Li5Mn3(PO4)4 (Pm)
functional: r2SCAN+U
average volume per atom: 10.3 A^3/atom

CrCo8 (I4/mmm)
functional: r²SCAN
average volume per atom: 11.2 A^3/atom